{"compound": "AuTa", "space_group": "Pmmn, No. 59", "method": "DFT-PBEsol", "remark": "without LO-TO splitting", "highest zone-center phonon frequency [cm-1]": 174}